{"formula": "trigonal Ca2PF", "sg": "P3m1, no. 156", "xc": "DFT-r2SCAN", "E_f [eV atom⁻¹]": -2.3}
{"formula": "MoCr2", "sg": "Fd-3m", "xc": "SCAN", "N(E) within ~0.4 eV of EF [states/eV per atom]": 1.229}